Calculated properties

1. tetragonal Sr$_2$ZnF$_2$ (space group I4/mmm): r2SCAN meta-GGA volume of the conventional unit cell (10 atoms) 228.1 Å³